When LiCrGe2O6 (space group P21/c) is calculated with DFT (LDA), the G$_{iso}$ is 58.1 GPa, the isotropic modulus of elasticity E is 149 GPa, the effective isotropic Poisson ratio is 0.286, the elastic tensor component C$_{11}$ is 206 GPa, the elastic tensor component C$_{12}$ is 96.5 GPa and the elastic tensor component C$_{13}$ is 82.9 GPa.

When PdSnS$_{4}$ (space group P2/m) is calculated with r2SCAN+rVV10, the mean Bader basin volume V$_{Bader}$ of Pd is 14.1 Å3, the mean Bader basin volume V$_{Bader}$ of Sn is 14.4 Å3 and the mean Bader basin volume V$_{Bader}$ of S is 23.8 Å3.

We ran DFT (r2SCAN) on Zr3TaN2 (space group Cmcm) and found that its volume-normalized absorption cross section of a small nanosphere in water (400–700 nm) is 15 μm²/μm³ and its volume-normalized absorption cross section of a small nanosphere in water (700–1350 nm) is 7.3 μm²/μm³.

We ran r2SCAN+rVV10 on a Fm$\bar{3}$m BaF$_{2}$(111)/MoS$_{2}$ monolayer stack (remark: this method missed its lab check) and found that its clamped-ion relative permittivity of the film in the thickness direction is 2.30.